DFT results

Ca1 Cl1 Mo1 Te2 in No. 119 by PET-OMat-S (machine-learned potential) (remark: doubtful: it relaxed to a cell whose proportions differ from the given one's by over 8%) → unit cell volume (Z = 2) 314.5 Å³
ZnGa2TiN4 in I-42m by HSE → unit cell volume 186.7 Å³, number of formula units Z 2, volume per atom 11.67 Å³
Ta1 V1 W2 in No. 123 by r²SCAN → unit cell volume 62.77 Å³, number of atoms in the cell 4
Al1 Ga1 In2 N4 in No. 156 by SevenNet-0 (machine-learned potential) → unit cell volume 108.4 Å³, number of formula units Z 1
FePt3 in R-3m by r²SCAN → unit cell volume (hexagonal axes) 176.2 Å³, number of atoms in the cell 12
Au3 Co2 Ti3 in No. 189 by DFT-LDA → unit cell volume 113.9 Å³, number of formula units Z 1
In2AlGaN3Sb in Pm by GGA-PBEsol → unit cell volume (Z = 1) 134.0 Å³, volume per atom 16.75 Å³
scotlandite (lead(II) sulfite) by GGA-PBEsol → unit cell volume 144.8 Å³, number of formula units Z 2, volume per atom 14.48 Å³
Rh6BiSbAs3 in P-6m2 by r²SCAN → unit cell volume 180.3 Å³, number of atoms in the cell 11
Bi2 Ge1 Te4 in No. 119 by optB88-vdW → unit cell volume 494.1 Å³, number of atoms in the cell 14, volume per atom 35.29 Å³
Heusler Ba2HgSn by r2SCAN+rVV10 → unit cell volume (16 atoms) 586.6 Å³, volume per atom 36.66 Å³
B3 Eu4 Li1 N6 in No. 229 by r²SCAN → unit cell volume (Z = 2) 392.6 Å³
Sc2Pd3Al in P-3m1 by r²SCAN → unit cell volume 199.2 Å³, number of formula units Z 2, volume per atom 16.60 Å³
Ba1 In4 Ni1 in No. 63 by r²SCAN → unit cell volume 598.3 Å³, number of formula units Z 4
Au2 Cu2 Zn1 in No. 12 by r²SCAN → unit cell volume (10 atoms) 144.2 Å³
Ga2 H4 N2 Te11 in No. 1 by r2SCAN+rVV10 → unit cell volume 482.4 Å³, number of formula units Z 1